DFT results

r2SCAN+rVV10 with HSE06 band edges run on tetragonal Sn(100)/cubic GeTe(110) Schottky contact (remark: this method failed a lab check: a barrier's change between two metals on one substrate) finished: electron barrier = 0.29 eV, hole barrier = 0.00 eV